Crystal	Symmetry	Functional	States at the Fermi level [per eV per atom]
α-titanium	-	DFT (r2SCAN)	0.81
NdCu4Al8	I4/mmm, No. 139	DFT (r2SCAN)	0.24